compound & space group & functional & result \\
\hline
KCuThSe3 & Cmcm & r²SCAN+rVV10 & mean Bader basin volume (K) 21.2 Å³; mean Bader basin volume (Cu) 15.1 Å³; mean Bader basin volume (Th) 21.4 Å³; mean Bader basin volume (Se) 35.0 Å³ \\
La$_2$Ce$_3$AcN$_6$ & C2/m & r²SCAN & mean Bader basin volume (La) 20.2 Å³; mean Bader basin volume (Ce) 18.1 Å³; mean Bader basin volume (Ac) 22.9 Å³; mean Bader basin volume (N) 15.8 Å³ \\
Th$_3$AuC & Cmcm & r²SCAN & mean Bader basin volume (Th) 25.7 Å³; mean Bader basin volume (Au) 30.6 Å³; mean Bader basin volume (C) 15.8 Å³ \\
SmPtP & P$\bar{6}$m2 & r²SCAN & mean Bader basin volume (Sm) 17.3 Å³; mean Bader basin volume (Pt) 23.0 Å³; mean Bader basin volume (P) 19.1 Å³ \\